Calculated properties

Formula  Space group  Method  Magnetic moment per formula unit [μB]
CaMoN3  No. 12  r²SCAN  0.00